r2SCAN+D4 predicts that IrTe6Br3 [R-3c] has an E_f of -0.32 eV per atom.
DFT-PBE predicts that IrF5 [Cmcm] has an E_f of -1.40 eV per atom.
DFT-r2SCAN predicts that ErScWO6 [P312] has an E_f of -3.11 eV per atom.
DFT-r2SCAN predicts that SrCu2GeSe4 [Ama2] has an E_f of -0.81 eV per atom.
DFT-r2SCAN predicts that Bi2Se3 [C2/m] has an E_f of -0.43 eV per atom. When Bi2Se3 (R-3m) is measured, the formation enthalpy is -33.45 kcal/mol (298 K, thermochemical measurement).
DFT-r2SCAN gives Cu2La2CaO6 [I4mm] an E_f of -2.49 eV per atom.
r2SCAN+rVV10 gives TiNiBa2O6 [P-3m1] an E_f of -2.68 eV per atom.
PET-OMat-S (machine-learned potential) gives rock-salt HfC [Fm-3m] an E_f of -1.01 eV per atom. Experiment gives HfC (Fm-3m) a formation enthalpy of -209.6 kJ/mol.
r2SCAN+rVV10 predicts that SbF3 [R-3] has an E_f of -2.48 eV per atom. When SbF3 (orthorhombic, Ama2) is measured, the formation enthalpy is -915.5 kJ/mol (298 K).
DFT-r2SCAN predicts that TiGe2O6 [P42/mnm] has an E_f of -2.29 eV per atom.
DFT-r2SCAN gives V2Rb4O7 [C2/m] an E_f of -2.44 eV per atom.
DFT-PBE predicts that AgPd2Ra2 [Immm] has an E_f of -0.39 eV per atom.
DFT-r2SCAN gives Al6VTi [P4/mmm] an E_f of -0.38 eV per atom.
PET-OMAD-S (machine-learned potential) gives Au3AgMg4Sb4 [P-43m] an E_f of -0.39 eV per atom.
r2SCAN+rVV10 gives AgF [P63/mmc] an E_f of -1.17 eV per atom. In the lab, AgF (NaCl type, Fm-3m) shows a formation enthalpy of -48.5 kcal/mol, or -1.05 eV/atom (298 K).
optB86b-vdW gives Ge5Sb2Te5 [Cm] an E_f of -0.06 eV per atom.